## Al6N5As in R3, +1% biaxial strain in the (0001) plane, other dimensions held
TASK results
hole mass (harmonic mean over directions): 0.851 m_e

## Zr$_2$SnS$_2$Se$_4$ in P3m1
LDA results
remark: doubtful: the gap is so narrow that the bands may be inverted
hole mass (harmonic mean over directions): 0.259 m_e

## Pb$_3$Zn$_4$Se$_7$ in Cm
SG4 results
hole mass (harmonic mean over directions): 0.820 m_e

## SrS in Pm-3m, at 4.5 GPa
LDA results
hole mass (harmonic mean over directions): 0.387 m_e

## Cu2SnCl6 in R3, sheet, 4 layers
r2SCAN+D3(BJ) results
hole mass (harmonic mean over directions): 1.755 m_e

## ordered AlSe$_{0.75}$S$_{0.25}$ in Cm
BEEF-vdW results
remark: doubtful
hole mass (harmonic mean over directions): 0.784 m_e

## AgBSe$_2$ in Cc
r2SCAN+D3(BJ) results
hole mass (harmonic mean over directions): 0.740 m_e

## AlInS$_3$ in R3m
LDA results
hole mass (harmonic mean over directions): 0.534 m_e

## In2AlN3 in P3m1
r²SCAN results
hole mass (harmonic mean over directions): 0.362 m_e

## Lu$_4$S$_3$O$_4$ in Amm2
r²SCAN results
hole mass (harmonic mean over directions): 0.777 m_e

## SrMgS$_2$O$_8$ in R-3
PBEsol results
remark: doubtful
hole mass (harmonic mean over directions): 3.033 m_e

## scheelite SrWO$_4$, +1.5% shear strain between [001] and [100]
vdW-DF results
remark: doubtful
hole mass (harmonic mean over directions): 3.000 m_e

## YSO in Cmce
PBEsol results
hole mass (harmonic mean over directions): 0.584 m_e
shear modulus (Hill average): 54.98 GPa
Young's modulus (Hill average): 141.6 GPa
Poisson's ratio (Hill average): 0.287
longitudinal speed of sound in a polycrystal: 6.261 km/s

## C14H24Sn2 in C2/m
r2SCAN+D3(BJ) results
remark: doubtful
hole mass (harmonic mean over directions): 2.570 m_e

## InAlGaP$_2$As in C2
LDA results
hole mass (harmonic mean over directions): 0.173 m_e

## Ba$_3$STe$_2$ in P-3m1
r²SCAN results
hole mass (harmonic mean over directions): 0.510 m_e

## CsRbTe in F-43m
WC results
remark: doubtful
hole mass (harmonic mean over directions): 1.918 m_e

## C5FeO5 in C2/c
optB86b-vdW results
remark: doubtful
hole mass (harmonic mean over directions): 6.773 m_e

## Mg2Hg2Te3Se in Fmm2
r²SCAN results
hole mass (harmonic mean over directions): 0.239 m_e
highest zone-centre vibration of the computed cell: 270.6 cm⁻¹
energy of mixing from MgHgTe2 and MgHgSe2 in the P-4m2 structure: 6.071 meV/atom

## KIrS$_2$ in R-3m
r²SCAN results
hole mass (harmonic mean over directions): 0.897 m_e
shear modulus (Hill average): 44.77 GPa
Young's modulus (Hill average): 112.8 GPa
elastic constant C11: 187.5 GPa
elastic constant C12: 54.38 GPa

## HgZn$_3$S$_2$Se$_2$ in Pmm2
r²SCAN results
hole mass (harmonic mean over directions): 0.300 m_e
shear modulus (Hill average): 25.65 GPa
Young's modulus (Hill average): 68.23 GPa
Poisson's ratio (Hill average): 0.330
longitudinal speed of sound in a polycrystal: 4.217 km/s

## Cl2 F1 Pb1 Tl1 in P21/m, monoclinic
r2SCAN+rVV10 results
remark: doubtful
hole mass (harmonic mean over directions): 1.010 m_e

## Zn$_5$HgSe$_3$Te$_3$ in P3m1, at 1 GPa
PBEsol results
hole mass (harmonic mean over directions): 0.153 m_e
median energy of the optical transitions: 4.326 eV

## Ba$_4$SnBr$_{10}$ in I4/m
GAM results
remark: doubtful
hole mass (harmonic mean over directions): 1.106 m_e

## TiSnS$_3$Se in Pm
GLLB-SC results
hole mass (harmonic mean over directions): 0.460 m_e

## Cu$_2$ZnSnS$_4$ in I-4, at 4 GPa
PBEsol results
remark: doubtful: the gap is so narrow that the bands may be inverted
hole mass (harmonic mean over directions): 0.192 m_e

## B$_2$NP in P-4m2, +0.8% biaxial strain in the (001) plane
rev-vdW-DF2 results
hole mass (harmonic mean over directions): 0.291 m_e

## CdClI in P2$_1$/m
rev-vdW-DF2 results
hole mass (harmonic mean over directions): 0.708 m_e

## ZrPtS$_4$ in P2/m, +0.5% uniaxial strain along [001]
r2SCAN+D3(BJ) results
remark: doubtful
hole mass (harmonic mean over directions): 0.657 m_e

## ZrAs$_2$O$_6$F$_2$ in P-3m1
rVV10 results
remark: doubtful
hole mass (harmonic mean over directions): 2.308 m_e

## keatite (SiO$_2$), +1.2% shear strain between [001] and [110]
r²SCAN results
remark: doubtful
hole mass (harmonic mean over directions): 3.189 m_e

## SrMgO$_2$ in P4/nmm
r²SCAN results
remark: doubtful
hole mass (harmonic mean over directions): 1.454 m_e